Simulation summary

compound; symmetry; theory; cell volume (hexagonal axes, Z = 6) [Å³]
rhombohedral PdSnBi; R-3m; rVV10; 466.8